First-principles data

| formula | symmetry | functional | result |
|---|---|---|---|
| Ti8MoBi2 | C2/m, no. 12 | DFT-r2SCAN | states at the Fermi level per eV per atom of its element (Ti 3d) 0.69; states at the Fermi level per eV per atom of its element (Mo 4d) 0.26; states at the Fermi level per eV per atom of its element (Bi 6s) 0.011; states at the Fermi level per eV per atom of its element (Bi 6p) 0.083 |
| TiCu5Zn4 | P4/mmm | DFT-r2SCAN | states at the Fermi level per eV per atom of its element (Ti 3d) 1.22; states at the Fermi level per eV per atom of its element (Cu 3d) 0.093; states at the Fermi level per eV per atom of its element (Zn 3d) 0.007 |
| Ti4Ru5In | P4/mmm, no. 123 | DFT-r2SCAN | states at the Fermi level per eV per atom of its element (Ti 3d) 0.17; states at the Fermi level per eV per atom of its element (Ru 4d) 0.16; states at the Fermi level per eV per atom of its element (In 5s) 0.006; states at the Fermi level per eV per atom of its element (In 5p) 0.16 |
| Co3Al3Si4 | Im-3m | DFT-r2SCAN | states at the Fermi level per eV per atom of its element (Co 3d) 0.29; states at the Fermi level per eV per atom of its element (Al 3p) 0.19; states at the Fermi level per eV per atom of its element (Si 3p) 0.17 |
| CaPt2Au3 | P6/mmm, no. 191 | DFT-r2SCAN | states at the Fermi level per eV per atom of its element (Ca 3d) 0.13; states at the Fermi level per eV per atom of its element (Pt 5d) 0.32; states at the Fermi level per eV per atom of its element (Au 5d) 0.10 |
| Ni2Pt5Ge | Pbam, no. 55 | DFT-r2SCAN | states at the Fermi level per eV per atom of its element (Ni 3d) 0.67; states at the Fermi level per eV per atom of its element (Pt 5d) 0.30; states at the Fermi level per eV per atom of its element (Ge 4s) 0.039; states at the Fermi level per eV per atom of its element (Ge 4p) 0.14 |
| Ba3Ag8Zn3 | Immm, no. 71 | DFT-r2SCAN | states at the Fermi level per eV per atom of its element (Ba 5d) 0.68; states at the Fermi level per eV per atom of its element (Ag 4d) 0.031; states at the Fermi level per eV per atom of its element (Zn 3d) 0.004 |
| SrRh2Ir | R-3m, no. 166 | DFT-r2SCAN | states at the Fermi level per eV per atom of its element (Sr 4d) 0.22; states at the Fermi level per eV per atom of its element (Rh 4d) 1.03; states at the Fermi level per eV per atom of its element (Ir 5d) 1.67 |
| Sc4Ni13C4 | Cmmm, no. 65 | DFT-r2SCAN | states at the Fermi level per eV per atom of its element (Sc 3d) 0.32; states at the Fermi level per eV per atom of its element (Ni 3d) 0.50; states at the Fermi level per eV per atom of its element (C 2p) 0.21 |
| Ba4PtAg2 | C2/m, no. 12 | DFT-r2SCAN | states at the Fermi level per eV per atom of its element (Ba 5d) 0.64; states at the Fermi level per eV per atom of its element (Pt 5d) 0.051; states at the Fermi level per eV per atom of its element (Ag 4d) 0.022 |
| Y2AuGa8 | P4/mmm, no. 123 | DFT-r2SCAN | states at the Fermi level per eV per atom of its element (Y 4d) 0.41; states at the Fermi level per eV per atom of its element (Au 5d) 0.11; states at the Fermi level per eV per atom of its element (Ga 4s) 0.091; states at the Fermi level per eV per atom of its element (Ga 4p) 0.24 |
| Li8Sm7Ge10 | Cmmm | DFT-r2SCAN | states at the Fermi level per eV per atom of its element (Sm 5d) 0.24; states at the Fermi level per eV per atom of its element (Ge 4s) 0.007; states at the Fermi level per eV per atom of its element (Ge 4p) 0.18 |